Computed values

r2SCAN meta-GGA gives Ti4Pt4Ge3Si (Amm2) a lowest ω_opt(Γ) (< 0 if imaginary) of 89.06 1/cm, an isotropic average of the lattice thermal conductivity tensor at 300 K of 21.85 W/(m K) and a direction-averaged lattice contribution to the thermal conductivity at 300 K with every element isotopically pure of 22.27 W/(m K). optB86b-vdW predicts that SnScSbTe4 (R3m) has a m_h* (harmonic average over directions) of 0.933 m_0. r²SCAN+U predicts that V3HfO9 (C2) has a modulus of rigidity of 39 GPa and an elastic modulus (E) of 100 GPa. DFT (PBEsol) gives In6AlSb7 (I-4m2) a V/N of 34 Å3/atom. HSE06 hybrid DFT predicts that FeCuLa2O6 (P21/c) has a calculated minimum direct energy gap of 1.84 eV. PET-OMAD-S (machine-learned potential) gives Pt2TiZrSi2 (P-4m2) (-1.5% equibiaxial strain in (001)) a lowest ω_opt(Γ) (< 0 if imaginary) of 99.04 1/cm. r2SCAN meta-GGA predicts that La2MgAu3Zn4 (P-4m2) has a B_0 of 83 GPa. HSE06 hybrid DFT predicts that PuPbTl2Se4 (P2/m) has a calculated minimum direct energy gap of 0.12 eV. r²SCAN+rVV10 predicts that a (110)-oriented SnCdP2 chalcopyrite surface (outermost layer SnCdP2, subsurface SnCdP2, from the bulk band edges) has a conduction band minimum below the vacuum level of 4.5 eV. Experimentally, SnCdP2 (chalcopyrite, I-42d) has a surface electron affinity of 4.41 eV. r2SCAN meta-GGA gives Ba4Ag2N (I4/mmm) an average Bader volume of Ba of 32.8 Å³, an average Bader volume of Ag of 52.5 Å³ and an average Bader volume of N of 19.9 Å³. r²SCAN+rVV10 predicts that TiMnS4 (P2/m) has a hull distance of 32 meV atom⁻¹, a crystal binding energy relative to isolated atoms of 4.57 eV/atom and a density ρ of 3.33 g/cc. DFT (PBEsol) predicts that Ba2Lu2O5 (P4/mmm) (-1.5% biaxial strain in the (001) plane) has a lowest ω_opt(Γ) (< 0 if imaginary) of -34.14 1/cm, an average ε_∞ of 4.458, an isotropically averaged refractive index n(λ → ∞) of 2.111 and an optical anisotropy Δn (n_e − n_o) of 0.026. r²SCAN+U+rVV10 predicts that VMn2I6 (C2/m) has a hull distance of 0.0 meV atom⁻¹, a density ρ of 5.06 g/cc and a ΔE_f with SOC of -0.805 eV/atom. r²SCAN+U gives CoTi(SO4)3 (Cc) a B_0 of 66 GPa. r2SCAN meta-GGA predicts that VZrP (Pnma) has a ρλ figure of merit along the worst transport axis of 26.4 ×10⁻¹⁶ Ω m². DFT (PBEsol) gives P substituting for As (3-fold site) in Tb2NiAs2 (P63/mmc) (1 in 12) a cell length a of 4.039 angstrom, a unit-cell parameter c of 14.03 angstrom, an average distance from the dopant site to its 3 nearest neighbors of 2.251 angstrom and a volume change per atom of -0.752 %. r²SCAN+rVV10 gives Fm-3m K2O(111) on P63/mmc MoTe2(0001) an ideal work of separation of 0.302 J/m2, a smallest cross-interface atomic separation of 3.47 angstrom and an interface dipole of -1.87 eV. r2SCAN meta-GGA gives SrY2O4 (Pnma) a B_0 of 121 GPa. r2SCAN meta-GGA predicts that AlZn2Y2 (Immm) has a ρλ figure of merit along the worst transport axis of 26.4 ×10⁻¹⁶ Ω m². r2SCAN meta-GGA gives ZnPd2Am2 (Immm) an interband ε_2 at 3 eV of 8.8 and an interband ε_2 at 5 eV of 6.6. r²SCAN+D3(BJ)-ATM predicts that C10H12As2O4 (P-1) (remark: doubtful) has a m_h* (harmonic average over directions) of 3.919 m_0. r2SCAN meta-GGA predicts that GaMn3Hf2 (R-3m) has a C11 of 215 GPa, a C12 of 31.6 GPa, a C13 of 44.0 GPa, a C33 of 237 GPa, a C44 of 78.4 GPa and a C14 of 5.7 GPa. DFT (PBEsol) gives akimotoite (MgSiO3) (R-3) (+3% uniaxial strain along [0001]) a lowest ω_opt(Γ) (< 0 if imaginary) of 259.6 1/cm, an isotropic average of the lattice thermal conductivity tensor at 300 K of 19.31 W/(m K), a phonon thermal conductivity perpendicular to the c-axis at 300 K of 22.08 W/(m K), a κ_L along the c axis at 300 K of 13.78 W/(m K) and a direction-averaged lattice contribution to the thermal conductivity at 300 K with every element isotopically pure of 19.62 W/(m K). Measurements on unstrained MgSiO3 (enstatite, Pbca) find a thermal conductivity of 4.5 W/(m K) (298 K, average of literature measurements, mostly 20-35 C), a thermal conductivity of 4.34 W/(m K) (293 K) and a thermal conductivity of 4.47 W/(m K) (293 K). r2SCAN meta-GGA gives InTiZr2N (P4/mmm) an EFG V_zz (N) of -2.15 ×10²¹ V/m², an asymmetry parameter of the electric field gradient at N of 0.00, a N quadrupolar coupling magnitude of 1.06 MHz and a highest N NQR frequency of 0.797 MHz. r2SCAN meta-GGA gives ScCu3Ba4O9 (Pm-3n) (at 300 kelvin) a percentage ratio of third-order to harmonic forces under classical thermal sampling of 17, a percent of heat-carrying phonon scattering due to four-phonon processes of 4 and a percent of lattice heat conduction due to interband phonon tunneling of 11. r2SCAN meta-GGA gives VCo5Ga2 (I4/mmm) a modulus of rigidity of 92.0 GPa, an elastic modulus (E) of 235 GPa, a Poisson coefficient of 0.28, a density ρ of 8.64 g/cc, an incompressibility K of 175 GPa and a universal anisotropy of 0.90. r²SCAN+rVV10 predicts that KTl2I3 (Immm) has an electron density-of-states effective mass of 1.2 m_0, a N_c at 300 K of 3.2e+19 cm⁻³, a spacing of the two lowest CBs of 0.20 eV, a m_h* of 0.68 m_0, a valence-band density-of-states effective mass of 1.1 m_0 and a N_v at 300 K of 3.1e+19 cm⁻³. PBEsol+DMFT gives a Bi atom occupying a Te lattice site in Zn3MnTe4 (P-42m) (sublattice concentration 1/16) a highest long-lived on-site d-electron moment in the paramagnetic (PM) phase of 4.766 μ_B and a max. instantaneous d moment of 4.792 μ_B. PET-OMat-S (machine-learned potential) predicts that In3Ga4NAs6 (Cm) (remark: without LO-TO splitting) has a highest-frequency Γ mode without LO–TO splitting of 501 1/cm. r²SCAN+rVV10 predicts that Hg3FrCl7 (C2/m) has an electron density-of-states effective mass of 0.53 m_0, a N_c at 300 K of 9.7e+18 cm⁻³, a spacing of the two lowest CBs of 1.26 eV, a m_h* of 2.8 m_0, a valence-band density-of-states effective mass of 6.5 m_0 and a N_v at 300 K of 4.1e+20 cm⁻³. r²SCAN + spin-orbit coupling predicts that free carriers (electrons) in ZrPbO3 (R-3c) has a Seebeck coefficient (1e+18 cm⁻³ doping, 300 K) of -505 μV K⁻¹, a Seebeck coefficient (1e+19 cm⁻³ doping, 300 K) of -309 μV K⁻¹, a Seebeck coefficient (1e+20 cm⁻³ doping, 300 K) of -135 μV K⁻¹ and a Seebeck coefficient (1e+21 cm⁻³ doping, 300 K) of -56 μV K⁻¹. r2SCAN meta-GGA gives CsKTiF6 (P312) a lowest ω_opt(Γ) (< 0 if imaginary) of -29.41 1/cm, an average ε_∞ of 1.952, an isotropically averaged refractive index n(λ → ∞) of 1.397 and an optical anisotropy Δn (n_e − n_o) of -0.019.